First-principles data

Compound & Space group & Theory & Result \\
\hline
In2CaSb2 & R-3m & r2SCAN+rVV10 & states at Fermi level with spin-orbit coupling 0.04 per eV per atom \\
Sc2Mg3Hf2 & Cmmm & r²SCAN & states at the Fermi level 0.84 per eV per atom \\